First-principles data

At the r²SCAN level, ScTaCo2 [P4/mmm, #123] shows a formation energy per atom of -0.28 eV atom⁻¹. At the PBEsol level, InGa2Sb3 [C222] shows a formation energy per atom of -0.09 eV atom⁻¹. According to AM05, Ba3RuS6 [R-3c, #167] (remark: doubtful: it includes the strain energy of another functional's geometry) has a formation energy per atom of -1.25 eV atom⁻¹. At the r²SCAN level, Cd3ZnS2Se2 [R3m] shows a formation energy per atom of -0.81 eV atom⁻¹. At the r²SCAN level, Y2Cu2Si [C2/c, #15] shows a formation energy per atom of -0.45 eV atom⁻¹. At the r²SCAN level, SrGa2O4 [P2_1/c, #14] shows a formation energy per atom of -2.46 eV atom⁻¹. According to PBE0, euclase (BeAlSiO4(OH)) has a formation energy per atom of -2.69 eV atom⁻¹. Measurements on it find a formation enthalpy of -2533 kJ/mol, or -2.9169 eV/atom (euclase, 298 K). According to r2SCAN+rVV10, BaAuPuTe3 [Cmcm] has a formation energy per atom of -1.35 eV atom⁻¹. According to r²SCAN, K6(SeO5)(SeO4) [P4_12_12, #92] has a formation energy per atom of -1.50 eV atom⁻¹. At the r²SCAN level, the random-alloy phase of CuIn0.633Sc0.367O2 [R-3m, #166] shows a formation energy per atom of -1.78 eV atom⁻¹. At the r²SCAN level, CoAlB4 [Cmmm, #65] shows a formation energy per atom of 0.04 eV atom⁻¹. According to r²SCAN, Sc6Ru5Ir [Immm, #71] has a formation energy per atom of -0.67 eV atom⁻¹.